First-principles data

According to PBE, Ta₂LiAgO₆ in No. 146 has a unit cell volume (hexagonal axes) of 356.6 Å³ and a number of formula units Z of 3. According to PBE+D3(BJ), SnZrS₄ in No. 10 has a unit cell volume of 133.0 Å³, a number of atoms in the cell of 6 and a volume per atom of 22.16 Å³. At the PBE level, Tl₂TeBr₆ in No. 128 shows a volume of the unit cell (18 atoms) of 651.6 Å³. At the r2SCAN level, Ga2In3AlN6 in Amm2 shows a volume of the conventional unit cell (Z = 2) of 263.8 Å³. At the r2SCAN level, AlGa₂Hf₂ in No. 43 shows a unit cell volume of 698.8 Å³ and a number of atoms in the cell of 40. At the r2SCAN level, Au3BiO6 in Cmmm shows a unit-cell volume (Z = 2) of 277.8 Å³. At the SevenNet-0 (machine-learned potential) level, Yb₂H₃Br in No. 164 shows a unit-cell volume of 89.63 Å³, a number of atoms in the cell of 6 and a volume per atom of 14.94 Å³. At the PBE level, ordered W₀.₅Mo₀.₅N in No. 194 shows a unit-cell volume (8 atoms) of 81.54 Å³.